First-principles data

r²SCAN+rVV10 run on amorphous B–C (38 at.% B and 62 at.% C, 3.042 g/cm3) (remark: a learned potential made the glass; the glass is under strong stress; this method failed its lab check; its conductivities tend to be low) finished: κ_AF(300 K) = 2.09 W/mK, thermal diffusivity α at 300 K = 0.851 mm²/s
DFT (PBEsol) run on In₂Ga₂N₃As (Pmm2), on the lattice of In2Al2N3As finished: softest optical mode frequency at q = 0 (negative if unstable) = 53.63 1/cm
DFT (r2SCAN) run on Fe7Al (C2/m) finished: heat of formation = -0.10 eV atom⁻¹
DFT (r2SCAN) run on Al₂Au₂Sn (P3m1) finished: density = 8.984 g cm⁻³, mean NN distance = 2.616 angstrom, lattice parameter along the a axis = 4.303 angstrom, unit-cell parameter c = 6.530 angstrom, average distance from the Al site to the atoms in its nearest-neighbour shell = 2.772 angstrom
hybrid DFT (HSE06) run on Ti2FeIr2PdAl2 (P-4m2) finished: softest optical mode frequency at q = 0 (negative if unstable) = 112.8 1/cm
r²SCAN+rVV10 run on Ag₂WSe₄ (I4̄2m) finished: density = 6.38 g cm⁻³, decomposition energy ΔE_d (compound minus competing phases) = 94 meV/atom, cohesive energy = 3.88 eV atom⁻¹
DFT (PBEsol) run on SrSn₄SeS₄ (Imm2) (remark: doubtful: the cell and its end members may not have kept one structure) finished: enthalpy of mixing ΔH_mix from the Immm end members SrSn₄Se₅ and SrSn₄S₅ = -2.129 meV/atom
DFT (r2SCAN) run on RhIr₄Al₅ (P4/mmm) finished: Rh 4d projected DOS at the Fermi level (states/eV per Rh atom) = 0.48, Ir 5d projected DOS at the Fermi level (states/eV per Ir atom) = 0.21, Al 3p projected DOS at the Fermi level (states/eV per Al atom) = 0.075
r²SCAN+rVV10 run on I4/mmm Ca2ZnN2(001) on F-43m InP(100), fit 2 finished: shortest nearest-neighbor distance across the interface = 1.71 angstrom
DFT (r2SCAN) run on ordered Ge₀.₂₅Si₀.₇₅ (P6̄m2) finished: volume = 20.7 A^3/atom
DFT (PBEsol) run on Sc4In2AlN7 (I4mm) finished: volume = 11.3 A^3/atom
DFT (PBEsol) run on ZrCu₂Ni₂Ga (Imm2), -1% biaxial strain in the (001) plane finished: softest optical mode frequency at q = 0 (negative if unstable) = 68.41 1/cm